DFT results

Formula	Symmetry	Functional	Remark	Result
CsCuFe$_{2}$Cl$_{8}$	C2/m, no. 12	HSE06 hybrid DFT	-	calculated band gap 1.65 eV
Gd4BiSbO4	P4/mmm	r2SCAN meta-GGA	-	volume 20.6 Å³ per atom
Y3AuZn8	R3m	r2SCAN meta-GGA	-	states at the Fermi level per eV per atom of its element (Y 4d) 0.97; states at the Fermi level per eV per atom of its element (Au 5d) 0.066; states at the Fermi level per eV per atom of its element (Zn 3d) 0.011
Zn$_{5}$HgSe$_{3}$Te$_{3}$	P3m1, no. 156	SevenNet-l3i5 (machine-learned potential)	without LO-TO splitting	highest zone-center phonon 196 cm⁻¹